Computed values

Q: What does HSE06+SOC give for free carriers (electrons) in tetragonal Ga2MgGeN4 (I-42m)?
A: The Seebeck coefficient at 300 K (doping 1e+18 per cm³) is -301 μV/K, the Seebeck coefficient at 300 K (doping 1e+19 per cm³) is -126 μV/K and the Seebeck coefficient at 300 K (doping 1e+20 per cm³) is -33 μV/K.

Task: estimate the HSE06+SOC result for free carriers (electrons) in tetragonal AgCd2InS4 (silver cadmium indium sulfide) (I-42m).
Answer: Seebeck coefficient at 300 K (doping 1e+18 per cm³) -268 μV/K, Seebeck coefficient at 300 K (doping 1e+19 per cm³) -104 μV/K and Seebeck coefficient at 300 K (doping 1e+20 per cm³) -28 μV/K

Q: What does HSE06+SOC give for free holes in cubic ZnBe3Se4 (zinc beryllium selenide) (P-43m)?
A: The Seebeck coefficient at 300 K (doping 1e+18 per cm³) is 501 μV/K, the Seebeck coefficient at 300 K (doping 1e+19 per cm³) is 306 μV/K, the Seebeck coefficient at 300 K (doping 1e+20 per cm³) is 133 μV/K and the Seebeck coefficient at 300 K (doping 1e+21 per cm³) is 44 μV/K.

Task: estimate the HSE06+SOC result for free carriers (electrons) in monoclinic GaNbO4 (gallium niobium oxide) (C2/m).
Answer: Seebeck coefficient at 300 K (doping 1e+18 per cm³) -658 μV/K, Seebeck coefficient at 300 K (doping 1e+19 per cm³) -460 μV/K, Seebeck coefficient at 300 K (doping 1e+20 per cm³) -262 μV/K and Seebeck coefficient at 300 K (doping 1e+21 per cm³) -80 μV/K

Q: What does HSE06+SOC give for free carriers (electrons) in monoclinic Ba2CaSnS4 (barium calcium tin sulfide) (P2/m)?
A: The Seebeck coefficient at 300 K (doping 1e+18 per cm³) is -494 μV/K, the Seebeck coefficient at 300 K (doping 1e+19 per cm³) is -302 μV/K, the Seebeck coefficient at 300 K (doping 1e+20 per cm³) is -133 μV/K and the Seebeck coefficient at 300 K (doping 1e+21 per cm³) is -38 μV/K.

Task: estimate the r2SCAN+SOC result for electrons in Ag2ZnGeS4 (Pmn21).
Answer: Seebeck coefficient at 300 K (doping 1e+18 per cm³) -285 μV/K, Seebeck coefficient at 300 K (doping 1e+19 per cm³) -116 μV/K and Seebeck coefficient at 300 K (doping 1e+20 per cm³) -32 μV/K

Task: estimate the r2SCAN+SOC result for free holes in tetragonal Hf2Ni2GaBi intermetallic (I-42d) (remark: The undoped crystal's own electrons and holes change the coefficient by 10 μV/K or more up to 10¹⁹ per cm³ at 600 K and up to 10²⁰ at 900 K, and the second set's often at heavier doping and lower temperature too. Those values, of which some even have their sign reversed, hang on the gap, and on giving electrons and holes the same relaxation time. HSE06 gives these bands a gap of 0.42 eV).
Answer: Seebeck coefficient at 300 K (doping 1e+18 per cm³) 585 μV/K, Seebeck coefficient at 300 K (doping 1e+19 per cm³) 390 μV/K, Seebeck coefficient at 300 K (doping 1e+20 per cm³) 212 μV/K and Seebeck coefficient at 300 K (doping 1e+21 per cm³) 69 μV/K

Q: What does HSE06+SOC give for free carriers (electrons) in marcasite FeS2 (Pnnm)?
A: The Seebeck coefficient at 300 K (doping 1e+18 per cm³) is -529 μV/K, the Seebeck coefficient at 300 K (doping 1e+19 per cm³) is -333 μV/K, the Seebeck coefficient at 300 K (doping 1e+20 per cm³) is -151 μV/K and the Seebeck coefficient at 300 K (doping 1e+21 per cm³) is -50 μV/K.

Q: What does r2SCAN+SOC give for free holes in monoclinic DyO2H2Cl (P2_1/m)?
A: The Seebeck coefficient at 300 K (doping 1e+18 per cm³) is 579 μV/K, the Seebeck coefficient at 300 K (doping 1e+19 per cm³) is 383 μV/K, the Seebeck coefficient at 300 K (doping 1e+20 per cm³) is 200 μV/K and the Seebeck coefficient at 300 K (doping 1e+21 per cm³) is 81 μV/K.

Task: estimate the r2SCAN+SOC result for free carriers (electrons) in hexagonal Ir6Sn5B2 (iridium tin boride) (P-62m) (remark: The undoped crystal's own electrons and holes change the coefficient by 10 μV/K or more up to 10²¹ per cm³ at 300 K, up to 10²¹ at 600 K and up to 10²¹ at 900 K, and the second set's often at heavier doping and lower temperature too. Those values, of which some even have their sign reversed, hang on the overlap, and on giving electrons and holes the same relaxation time. r2SCAN can close a real gap. HSE06 gives these bands no gap).
Answer: Seebeck coefficient at 300 K (doping 1e+18 per cm³) -4 μV/K, Seebeck coefficient at 300 K (doping 1e+19 per cm³) -4 μV/K, Seebeck coefficient at 300 K (doping 1e+20 per cm³) -4 μV/K and Seebeck coefficient at 300 K (doping 1e+21 per cm³) 0 μV/K

Task: estimate the r2SCAN+SOC result for free carriers (electrons) in hexagonal BiTeCl (P6_3mc) (remark: The undoped crystal's own electrons and holes change the coefficient by 10 μV/K or more up to 10¹⁸ per cm³ at 900 K, and the second set's often at heavier doping and lower temperature too. Those values hang on the gap, and on giving electrons and holes the same relaxation time. r2SCAN usually makes a gap too narrow. HSE06 gives these bands a gap of 0.78 eV).
Answer: Seebeck coefficient at 300 K (doping 1e+18 per cm³) -334 μV/K, Seebeck coefficient at 300 K (doping 1e+19 per cm³) -152 μV/K and Seebeck coefficient at 300 K (doping 1e+20 per cm³) -51 μV/K

Q: What does HSE06+SOC give for holes in SrCaZnSbAs (Cmc21)?
A: The Seebeck coefficient at 300 K (doping 1e+18 per cm³) is 318 μV/K, the Seebeck coefficient at 300 K (doping 1e+19 per cm³) is 153 μV/K and the Seebeck coefficient at 300 K (doping 1e+20 per cm³) is 67 μV/K.

Q: What does r2SCAN+SOC give for electrons in HoH3 (P-3c1) (remark: The undoped crystal's own electrons and holes change the coefficient by 10 μV/K or more up to 10¹⁹ per cm³ at 300 K, up to 10²⁰ at 600 K and up to 10²⁰ at 900 K, and the second set's often at heavier doping and lower temperature too. Those values, of which some even have their sign reversed, hang on the gap, and on giving electrons and holes the same relaxation time. r2SCAN usually makes a gap too narrow. In the DFT code and without spin-orbit coupling, HSE06 gives these bands a gap of 0.18 eV)?
A: The Seebeck coefficient at 300 K (doping 1e+18 per cm³) is 4 μV/K, the Seebeck coefficient at 300 K (doping 1e+19 per cm³) is -43 μV/K and the Seebeck coefficient at 300 K (doping 1e+20 per cm³) is -58 μV/K.

Q: What does r2SCAN+SOC give for free holes in tetragonal Ca3Al2O6 (calcium aluminum oxide) (I4/mmm)?
A: The Seebeck coefficient at 300 K (doping 1e+18 per cm³) is 549 μV/K, the Seebeck coefficient at 300 K (doping 1e+19 per cm³) is 351 μV/K, the Seebeck coefficient at 300 K (doping 1e+20 per cm³) is 155 μV/K and the Seebeck coefficient at 300 K (doping 1e+21 per cm³) is 45 μV/K.

Q: What does HSE06+SOC give for free carriers (electrons) in orthorhombic CuBSeS (I2_12_12_1)?
A: The Seebeck coefficient at 300 K (doping 1e+18 per cm³) is -435 μV/K, the Seebeck coefficient at 300 K (doping 1e+19 per cm³) is -250 μV/K, the Seebeck coefficient at 300 K (doping 1e+20 per cm³) is -107 μV/K and the Seebeck coefficient at 300 K (doping 1e+21 per cm³) is -29 μV/K.

Q: What does HSE06+SOC give for free holes in monoclinic CaP7 (calcium phosphide) (P2_1/c)?
A: The Seebeck coefficient at 300 K (doping 1e+18 per cm³) is 575 μV/K, the Seebeck coefficient at 300 K (doping 1e+19 per cm³) is 378 μV/K, the Seebeck coefficient at 300 K (doping 1e+20 per cm³) is 193 μV/K and the Seebeck coefficient at 300 K (doping 1e+21 per cm³) is 52 μV/K.

Q: What does HSE06+SOC give for free holes in ilmenite-type VCuO3 (R-3)?
A: The Seebeck coefficient at 300 K (doping 1e+18 per cm³) is 826 μV/K, the Seebeck coefficient at 300 K (doping 1e+19 per cm³) is 628 μV/K, the Seebeck coefficient at 300 K (doping 1e+20 per cm³) is 430 μV/K and the Seebeck coefficient at 300 K (doping 1e+21 per cm³) is 234 μV/K.

Q: What does HSE06+SOC give for free carriers (electrons) in rhombohedral InGaO2 (indium gallium oxide) (R-3m)?
A: The Seebeck coefficient at 300 K (doping 1e+18 per cm³) is 138 μV/K, the Seebeck coefficient at 300 K (doping 1e+19 per cm³) is 0 μV/K, the Seebeck coefficient at 300 K (doping 1e+20 per cm³) is -106 μV/K and the Seebeck coefficient at 300 K (doping 1e+21 per cm³) is -37 μV/K.

Q: What does HSE06+SOC give for free carriers (electrons) in beta-BaZrP2O8?
A: The Seebeck coefficient at 300 K (doping 1e+18 per cm³) is -485 μV/K, the Seebeck coefficient at 300 K (doping 1e+19 per cm³) is -290 μV/K, the Seebeck coefficient at 300 K (doping 1e+20 per cm³) is -121 μV/K and the Seebeck coefficient at 300 K (doping 1e+21 per cm³) is -26 μV/K.

Q: What does r2SCAN+SOC give for holes in ZrTiSe4 (P2/m) (remark: The undoped crystal's own electrons and holes change the coefficient by 10 μV/K or more up to 10¹⁹ per cm³ at 300 K, up to 10²⁰ at 600 K and up to 10²⁰ at 900 K, and the second set's often at heavier doping and lower temperature too. Those values hang on the overlap, and on giving electrons and holes the same relaxation time. r2SCAN can close a real gap. HSE06 gives these bands a gap of 0.23 eV)?
A: The Seebeck coefficient at 300 K (doping 1e+18 per cm³) is 21 μV/K, the Seebeck coefficient at 300 K (doping 1e+19 per cm³) is 33 μV/K, the Seebeck coefficient at 300 K (doping 1e+20 per cm³) is 79 μV/K and the Seebeck coefficient at 300 K (doping 1e+21 per cm³) is 27 μV/K.

Task: estimate the r2SCAN+SOC result for free carriers (electrons) in plumboselite (Pb3O5Se) (Cmc2_1).
Answer: Seebeck coefficient at 300 K (doping 1e+18 per cm³) -436 μV/K, Seebeck coefficient at 300 K (doping 1e+19 per cm³) -248 μV/K, Seebeck coefficient at 300 K (doping 1e+20 per cm³) -125 μV/K and Seebeck coefficient at 300 K (doping 1e+21 per cm³) -69 μV/K

Q: What does r2SCAN+SOC give for free carriers (electrons) in triclinic C6H4CuN5 (P-1) (remark: The electrons are so heavy that they may hop rather than move in bands, which the calculation assumes)?
A: The Seebeck coefficient at 300 K (doping 1e+18 per cm³) is -719 μV/K, the Seebeck coefficient at 300 K (doping 1e+19 per cm³) is -521 μV/K, the Seebeck coefficient at 300 K (doping 1e+20 per cm³) is -323 μV/K and the Seebeck coefficient at 300 K (doping 1e+21 per cm³) is -126 μV/K.

Q: What does HSE06+SOC give for electrons in ZnAs (Pbca)?
A: The Seebeck coefficient at 300 K (doping 1e+18 per cm³) is -456 μV/K, the Seebeck coefficient at 300 K (doping 1e+19 per cm³) is -262 μV/K, the Seebeck coefficient at 300 K (doping 1e+20 per cm³) is -104 μV/K and the Seebeck coefficient at 300 K (doping 1e+21 per cm³) is -29 μV/K.

Task: estimate the HSE06+SOC result for free holes in rhombohedral La3RhO6 (lanthanum rhodium oxide) (R-3) (remark: The holes are so heavy that they may hop rather than move in bands, which the calculation assumes).
Answer: Seebeck coefficient at 300 K (doping 1e+18 per cm³) 728 μV/K, Seebeck coefficient at 300 K (doping 1e+19 per cm³) 529 μV/K, Seebeck coefficient at 300 K (doping 1e+20 per cm³) 331 μV/K and Seebeck coefficient at 300 K (doping 1e+21 per cm³) 134 μV/K